DFT results

LuB2C (Pbam) / r2SCAN meta-GGA / average QTAIM charge of Lu 1.75 e / average QTAIM charge of B 0.39 e / average QTAIM charge of C -2.52 e
Ca4Ni4Sn3 (Cmcm) / r2SCAN meta-GGA / average QTAIM charge of Ca 1.35 e / average QTAIM charge of Ni -0.70 e / average QTAIM charge of Sn -0.87 e
potassium lithium protactinium telluride (K₂Li₂PaTe₄) (C2/m) / r2SCAN+rVV10 / average QTAIM charge of K 0.81 e / average QTAIM charge of Li 0.87 e / average QTAIM charge of Pa 1.92 e / average QTAIM charge of Te -1.32 e
Ba₂CaCuMo₂F₁₄ (C2/c) / r2SCAN+U / average QTAIM charge of Ba 1.77 e / average QTAIM charge of Ca 1.70 e / average QTAIM charge of Cu 1.39 e / average QTAIM charge of Mo 2.16 e / average QTAIM charge of F -0.78 e
cesium thallium magnesium chloride (Cs₂TlMgCl₅) (Immm) / r2SCAN+rVV10 / average QTAIM charge of Cs 0.85 e / average QTAIM charge of Tl 0.80 e / average QTAIM charge of Mg 1.74 e / average QTAIM charge of Cl -0.85 e
TiCoIrAl intermetallic (F4̄3m) / r2SCAN meta-GGA / average QTAIM charge of Ti 1.51 e / average QTAIM charge of Co -0.61 e / average QTAIM charge of Ir -2.88 e / average QTAIM charge of Al 1.99 e
Ba₂PdAuAl₄ intermetallic (Amm2) / r2SCAN meta-GGA / average QTAIM charge of Ba 1.19 e / average QTAIM charge of Pd -2.93 e / average QTAIM charge of Au -3.09 e / average QTAIM charge of Al 0.91 e
Mg₂Cu₂Ga₃ intermetallic (C2/m) / r2SCAN meta-GGA / average QTAIM charge of Mg 1.57 e / average QTAIM charge of Cu -0.95 e / average QTAIM charge of Ga -0.41 e
Nb₅Cu intermetallic (P4/mmm) / r2SCAN meta-GGA / average QTAIM charge of Nb 0.18 e / average QTAIM charge of Cu -0.89 e
YZn4 (I4/mmm) / r2SCAN meta-GGA / average QTAIM charge of Y 1.56 e / average QTAIM charge of Zn -0.39 e
La3MgP2N6 (P-3m1) / r2SCAN meta-GGA / average QTAIM charge of La 1.93 e / average QTAIM charge of Mg 1.73 e / average QTAIM charge of P 2.27 e / average QTAIM charge of N -2.01 e
CaUO₂(SeO₃)₂ (P1̄) / r2SCAN meta-GGA / average QTAIM charge of Ca 1.67 e / average QTAIM charge of U 3.08 e / average QTAIM charge of Se 2.09 e / average QTAIM charge of O -1.12 e